Calculated properties

1. TiSi₂O₆ in C2, No. 5: DFT-HSE06 theoretical minimum vertical gap between the valence and conduction bands 6.21 eV
2. non-crystalline SiAlPMgOx (Si:Al:P:Mg = 62:18:13:7): r²SCAN+rVV10 (remark: a learned potential made the glass) density ρ 2.337 g/cm³, E-modulus 67.894 GPa, average number of nearest neighbors per cation 4.044, mean bond distance 1.662 Å, energy of formation ΔE_f -2.919 eV/atom
3. Mo₅MnRh₆ in Cmmm, No. 65: DFT-r2SCAN number of electrons in occupied 4d states per Mo atom 5.1, occupied Mo 4d band center relative to the Fermi level -2.80 eV, number of electrons in occupied 3d states per Mn atom 5.5, occupied Mn 3d band center relative to the Fermi level -2.80 eV, number of electrons in occupied 4d states per Rh atom 8.2, occupied Rh 4d band center relative to the Fermi level -3.14 eV
4. Zr₄W in P-1, No. 2: vdW-DF3-opt1 mean atomic volume 21 Å³ per atom
5. Zn₂GeTe₄ in I-42m, No. 121: HSE06+D3 theoretical minimum vertical gap between the valence and conduction bands 1.55 eV, theoretical E_g (with SOC) 0.77 eV, density ρ 5.84 g/cm³, E_hull (compound itself excluded from the hull) 32 meV/atom
6. Ni₂PdO₄ in Cmmm, No. 65: GAM (remark: not the ground state) D(E) averaged from about 0.4 eV below to about 0.4 eV above E_F 0.507 states/eV per atom, spin polarisation near the Fermi level -59.06 %, maximum site-projected spin moment 1.550 μ_B
7. PtMo₂O₈ in P2/c, No. 13, nitrogen at the oxygen position: r²SCAN+rVV10, against HSE06's band edges (remark: relaxed again to an a axis 9% shorter than its try's) donor level below the CBM 1.52 eV, acceptor ionization energy 1.44 eV, depth of the defect's deepest level from the nearer band edge 0.98 eV, E_peak of the acceptor emission 0.77 eV, classical capture barrier 0.22 eV
8. Ca8Cu3In4N5 in Immm: DFT-r2SCAN ω_p 2.66 eV, root-mean-square Fermi velocity 6.70 ×10⁵ m/s, resistivity–mean free path product (ρλ) 57.0 ×10⁻¹⁶ Ω m², smallest principal plasma frequency 0.77 eV, ω_p,max 4.46 eV, ρλ along the most favorable axis 23.4 ×10⁻¹⁶ Ω m²